First-principles data

NbMo (P2₁/m)
functional: PBEsol
average distance from the Nb site to its 14 nearest neighbors: 2.953 Å